Calculated properties

LaNi4Sb2 (P42/mnm) / DFT (r2SCAN) / G: 46.2 GPa / Young modulus: 123 GPa / Poisson ratio (ν): 0.33 / density ρ: 8.54 g/cc / bulk modulus (K): 118 GPa / universal anisotropy factor A_U: 0.69
aluminium arsenide (AlAs), iron interstitial migration, zinc-blende, charge state 0, unpaired electrons: 2 / RPA+ on r²SCAN's orbitals / migration barrier in all three dimensions: 0.66 eV
Cs3GdO3 (C2/m) / r²SCAN+rVV10 / T_CW: -4.7 K
KBaZnF6 (P312) / DFT (r2SCAN) / computed energy gap: 0.00 eV
Bi3ScS6 (R-3) / r²SCAN+rVV10 and r²SCAN / electron Fröhlich parameter α_e: 1.15 / electron polaron binding energy E_p: 36 meV / m*_pol (electron): 0.63 m0 / effective longitudinal optical phonon frequency: 31 meV
YRuCu (Imma) / DFT (r2SCAN) / NN Cu–Cu separation: 2.54 Å / NN Ru–Ru separation: 2.57 Å / nearest-neighbour bond length d(Y–Ru): 3.02 Å
Cs3MoBr7 (Cm) / hybrid DFT (HSE06) / computed energy gap: 1.17 eV
Fr2RbBiH3F3 (Fmm2) / HSE12 / m_h* (harmonic average over directions): 1.113 m0 / frequency of the highest optical mode at Γ in the computed cell: 1400 cm-1